crystal; space group; system; method; surface ionization potential [eV]
AlH2P3O10·2H2O (1 0 0) surface; P2/c; terminated by H over half a layer of O, H, H, half a layer of O and P, from the bulk band edges; r²SCAN+rVV10; 6.99
rokühnite (FeCl2·2H2O); -; (0 0 1) face, terminated by Cl over 2 H, from the bulk band edges; r²SCAN+U+rVV10; 6.90
Tl2HgBr4 (1 0 0) surface; C2/m; 11.8 Å thick layer; DFT (PBEsol); 5.93
Cd4AsSe2I (1 0 0) surface; I-42m; 9.3 Å thick layer; DFT-LDA; 5.32